DFT-r2SCAN predicts that Rb₂KCuO₂ (Pnnm) has a mean Bader charge on rubidium atoms of 0.77 e, a mean Bader charge on potassium atoms of 0.82 e, a mean Bader charge on copper atoms of 0.33 e and a mean Bader charge on oxygen atoms of -1.34 e. r²SCAN+U gives Mo(PO₄)F (C2/m) a mean Bader charge on molybdenum atoms of 2.55 e, a mean Bader charge on phosphorus atoms of 3.91 e, a mean Bader charge on oxygen atoms of -1.44 e and a mean Bader charge on fluorine atoms of -0.71 e. DFT-r2SCAN gives ZnGa₂ (I4/mmm) a mean Bader charge on zinc atoms of 0.06 e and a mean Bader charge on gallium atoms of -0.03 e. r²SCAN+rVV10 predicts that SnGe7Te8 (R3m) has a mean Bader charge on tin atoms of 0.66 e, a mean Bader charge on germanium atoms of 0.40 e and a mean Bader charge on tellurium atoms of -0.43 e. DFT-r2SCAN gives Zr2CoSi (Amm2) a mean Bader charge on zirconium atoms of 1.43 e, a mean Bader charge on cobalt atoms of -1.31 e and a mean Bader charge on silicon atoms of -1.55 e. r²SCAN+rVV10 predicts that KBiZnSe₃ (P2₁/m) has a mean Bader charge on potassium atoms of 0.82 e, a mean Bader charge on bismuth atoms of 1.18 e, a mean Bader charge on zinc atoms of 0.77 e and a mean Bader charge on selenium atoms of -0.92 e. DFT-r2SCAN gives BaMg₅Sn₂ (Immm) a mean Bader charge on barium atoms of 1.19 e and a mean Bader charge on tin atoms of -3.05 e. DFT-r2SCAN predicts that Ca2LaZn2In2 (R-3m) has a mean Bader charge on calcium atoms of 1.27 e, a mean Bader charge on lanthanum atoms of 1.41 e, a mean Bader charge on zinc atoms of -0.61 e and a mean Bader charge on indium atoms of -1.36 e. DFT-r2SCAN predicts that NbVW (Imma) has a mean Bader charge on niobium atoms of 0.85 e, a mean Bader charge on vanadium atoms of 0.40 e and a mean Bader charge on tungsten atoms of -1.25 e. DFT-r2SCAN predicts that VMo2NiP4 (P-3m1) has a mean Bader charge on vanadium atoms of 1.19 e, a mean Bader charge on molybdenum atoms of 0.87 e, a mean Bader charge on nickel atoms of 0.21 e and a mean Bader charge on phosphorus atoms of -0.79 e. DFT-r2SCAN gives CsYMo₂O₈ (P2/c) a mean Bader charge on cesium atoms of 0.92 e, a mean Bader charge on yttrium atoms of 2.33 e, a mean Bader charge on molybdenum atoms of 2.74 e and a mean Bader charge on oxygen atoms of -1.09 e. DFT-r2SCAN predicts that NbRu₅Ga₄ (P4/mmm) has a mean Bader charge on niobium atoms of 1.33 e, a mean Bader charge on ruthenium atoms of -0.68 e and a mean Bader charge on gallium atoms of 0.52 e. DFT-r2SCAN gives YbMgF₄ (C2/c) a mean Bader charge on ytterbium atoms of 1.72 e, a mean Bader charge on magnesium atoms of 1.79 e and a mean Bader charge on fluorine atoms of -0.88 e. r²SCAN+U predicts that Ga₂UBr₆ (P2₁/c) has a mean Bader charge on gallium atoms of 0.70 e, a mean Bader charge on uranium atoms of 2.24 e and a mean Bader charge on bromine atoms of -0.61 e. r²SCAN+rVV10 predicts that BaMnSnS₄ (Fdd2) has a mean Bader charge on barium atoms of 1.54 e, a mean Bader charge on manganese atoms of 1.22 e, a mean Bader charge on tin atoms of 1.58 e and a mean Bader charge on sulfur atoms of -1.09 e. DFT-r2SCAN predicts that Dy₂O₂Te (dysprosium oxytelluride) (I4/mmm) has a mean Bader charge on dysprosium atoms of 2.08 e, a mean Bader charge on oxygen atoms of -1.40 e and a mean Bader charge on tellurium atoms of -1.35 e. DFT-r2SCAN predicts that Sc₄Rh₃Al (P4/mmm) has a mean Bader charge on scandium atoms of 1.53 e, a mean Bader charge on rhodium atoms of -1.79 e and a mean Bader charge on aluminum atoms of -0.76 e. r²SCAN+rVV10 predicts that KCuBr₂ (Cmcm) has a mean Bader charge on potassium atoms of 0.85 e, a mean Bader charge on copper atoms of 0.51 e and a mean Bader charge on bromine atoms of -0.68 e. DFT-r2SCAN gives Rb₆Te₂O₉ (C2/c) a mean Bader charge on rubidium atoms of 0.86 e, a mean Bader charge on tellurium atoms of 3.13 e and a mean Bader charge on oxygen atoms of -1.27 e. r²SCAN+U+rVV10 predicts that CuSeO4·5H2O (P-1) has a mean Bader charge on copper atoms of 1.37 e, a mean Bader charge on hydrogen atoms of 0.64 e, a mean Bader charge on selenium atoms of 2.96 e and a mean Bader charge on oxygen atoms of -1.20 e. r²SCAN+U gives BiNiPuO6 (P-31c) a mean Bader charge on bismuth atoms of 2.12 e, a mean Bader charge on nickel atoms of 1.35 e, a mean Bader charge on plutonium atoms of 2.74 e and a mean Bader charge on oxygen atoms of -1.04 e. DFT-r2SCAN predicts that SrRhZn₃ (P4/nmm) has a mean Bader charge on strontium atoms of 1.39 e, a mean Bader charge on rhodium atoms of -1.17 e and a mean Bader charge on zinc atoms of -0.07 e. DFT-r2SCAN predicts that Li2PuSbS4 (P2/m) has a mean Bader charge on lithium atoms of 0.91 e, a mean Bader charge on plutonium atoms of 1.80 e, a mean Bader charge on antimony atoms of 1.29 e and a mean Bader charge on sulfur atoms of -1.23 e. DFT-r2SCAN gives BaIr2Ga9 (P6/mmm) a mean Bader charge on barium atoms of 1.28 e, a mean Bader charge on iridium atoms of -1.49 e and a mean Bader charge on gallium atoms of 0.19 e. r²SCAN+rVV10 predicts that BaY2Te4 (Pnma) has a mean Bader charge on barium atoms of 1.42 e, a mean Bader charge on yttrium atoms of 1.88 e and a mean Bader charge on tellurium atoms of -1.29 e. DFT-r2SCAN gives Hf₄Co₂Ga₅ (P2/m) a mean Bader charge on hafnium atoms of 1.40 e, a mean Bader charge on cobalt atoms of -1.26 e and a mean Bader charge on gallium atoms of -0.62 e. DFT-r2SCAN predicts that EuAg2InS4 (I-42m) has a mean Bader charge on silver atoms of 0.45 e, a mean Bader charge on europium atoms of 1.68 e, a mean Bader charge on indium atoms of 1.31 e and a mean Bader charge on sulfur atoms of -0.97 e. r²SCAN+U predicts that KNpSnBr₆ (P3̄1c) has a mean Bader charge on potassium atoms of 0.87 e, a mean Bader charge on neptunium atoms of 1.99 e, a mean Bader charge on tin atoms of 1.22 e and a mean Bader charge on bromine atoms of -0.68 e. DFT-r2SCAN gives Cu₆AlSi (P4/mmm) a mean Bader charge on copper atoms of -0.27 e, a mean Bader charge on aluminum atoms of 1.64 e and a mean Bader charge on silicon atoms of 0.00 e. DFT-r2SCAN gives SrLuCuSe₂S (Cmcm) a mean Bader charge on strontium atoms of 1.54 e, a mean Bader charge on lutetium atoms of 1.92 e, a mean Bader charge on copper atoms of 0.35 e, a mean Bader charge on selenium atoms of -1.26 e and a mean Bader charge on sulfur atoms of -1.30 e. r²SCAN+U predicts that FeTiO₃ (ferrous titanate) (P1) has a mean Bader charge on iron atoms of 1.51 e, a mean Bader charge on titanium atoms of 2.35 e and a mean Bader charge on oxygen atoms of -1.29 e. r²SCAN+rVV10 gives C₁₂H₃₀CdI₁₀N₆O₆ (P1̄) a mean Bader charge on nitrogen atoms of -1.33 e, a mean Bader charge on hydrogen atoms of 0.23 e, a mean Bader charge on cadmium atoms of 1.44 e, a mean Bader charge on carbon atoms of 0.73 e, a mean Bader charge on oxygen atoms of -1.27 e and a mean Bader charge on iodine atoms of -0.15 e.